Computed values

| Formula | Space group | Functional | Result |
|---|---|---|---|
| Pt$_{2}$CuGa | Cmmm, orthorhombic | r2SCAN meta-GGA | elastic stiffness constant C$_{44}$ 78.4 GPa; elastic stiffness constant C$_{55}$ 54.7 GPa; elastic stiffness constant C$_{66}$ 85.0 GPa |
| BiCuSnTe$_{3}$ | P2$_{1}$/m, monoclinic | r2SCAN+rVV10 | elastic stiffness constant C$_{46}$ 3.3 GPa |
| CrPd$_{6}$Te$_{2}$ | I4mm, tetragonal | r2SCAN meta-GGA | elastic stiffness constant C$_{11}$ 148 GPa; elastic stiffness constant C$_{12}$ 84.9 GPa; elastic stiffness constant C$_{13}$ 89.3 GPa; elastic stiffness constant C$_{33}$ 149 GPa; elastic stiffness constant C$_{44}$ 29.8 GPa; elastic stiffness constant C$_{66}$ 45.7 GPa |
| Sc$_{5}$CCl$_{8}$ | C2/m, monoclinic | r2SCAN meta-GGA | elastic stiffness constant C$_{44}$ 26.4 GPa; elastic stiffness constant C$_{55}$ 34.3 GPa; elastic stiffness constant C$_{66}$ 24.3 GPa; elastic stiffness constant C$_{15}$ -0.5 GPa; elastic stiffness constant C$_{25}$ -1.5 GPa; elastic stiffness constant C$_{35}$ -8.1 GPa |
| Mg$_{4}$InSn$_{3}$ | Pmmm, orthorhombic | r2SCAN meta-GGA | elastic stiffness constant C$_{44}$ 17.0 GPa; elastic stiffness constant C$_{55}$ 9.2 GPa; elastic stiffness constant C$_{66}$ 13.4 GPa |
| α-SnS | Pnma | r2SCAN+rVV10 | elastic stiffness constant C$_{44}$ 38.0 GPa; elastic stiffness constant C$_{55}$ 25.1 GPa; elastic stiffness constant C$_{66}$ 26.9 GPa |
| RbSb2Se4 | P-1 | r2SCAN+rVV10 | elastic stiffness constant C$_{24}$ 4.1 GPa; elastic stiffness constant C$_{25}$ 1.4 GPa; elastic stiffness constant C$_{26}$ -0.5 GPa; elastic stiffness constant C$_{34}$ -6.5 GPa; elastic stiffness constant C$_{35}$ 5.4 GPa; elastic stiffness constant C$_{36}$ -0.7 GPa |
| Co2FeGeO6 | R3 | r2SCAN+U and HSE06 | elastic stiffness constant C$_{11}$ 384 GPa; elastic stiffness constant C$_{12}$ 161 GPa; elastic stiffness constant C$_{13}$ 138 GPa; elastic stiffness constant C$_{33}$ 328 GPa; elastic stiffness constant C$_{44}$ 81.5 GPa; elastic stiffness constant C$_{14}$ 9.8 GPa |